{"compound": "CoAgCaF6", "space_group": "No. 9", "method": "r2SCAN+U", "net moment [μB/formula unit]": 0.00}